First-principles data

compound, symmetry, functional, result
K1 Mn1 O8 Sn3, "Cm, no. 8", r²SCAN+U, mean Bader basin volume (K) 20.1 Å³; mean Bader basin volume (Mn) 8.0 Å³; mean Bader basin volume (Sn) 10.1 Å³; mean Bader basin volume (O) 14.1 Å³
Au1 Co2 Si4, "R-3m, no. 166", r2SCAN, volume 13.8 Å³/atom
La2GeI2(0001) grown on Ag3PS4(010), -, r²SCAN+rVV10, work of separation 0.230 J/m²; shortest distance across 3.58 Å; interface dipole -0.149 eV
As1 Rh2, "Fm-3m, no. 225", PBEsol, shear modulus 83 GPa; Young's modulus 222 GPa